Task: estimate the DFT-r2SCAN result for LaRh2Cu4 (I4/mmm).
Answer: mean local plus induced spin moment per Rh atom 0.65 μ_B